Calculated properties

According to PBEsol+DMFT, NiRh2S4 in Fd-3m has an electronic specific heat coefficient of 10.717 mJ/(mol K²).